Calculated properties

## TiAgPt2 intermetallic in No. 123
PET-OMat-S (machine-learned potential) results
volume of the conventional unit cell: 63.70 Å³
number of atoms in the cell: 4

## strontium calcium oxide (SrCa3O4) in No. 221
r2SCAN results
cell volume V: 117.7 Å³
number of formula units Z: 1

## Ta2Co in I4/mcm
SOGGA11 results
volume of the conventional unit cell (Z = 4): 191.7 Å³

## Hg2SeTe in No. 160
PBEsol results
cell volume (hexagonal axes): 758.7 Å³
number of formula units Z: 6